Calculated properties

r2SCAN+rVV10 with HSE06 band edges run on P3121 Te(10-10) on R-3c LaAlO3(11-20) finished: valence offset (film less substrate) = 2.65 eV, conduction offset (film less substrate) = -2.18 eV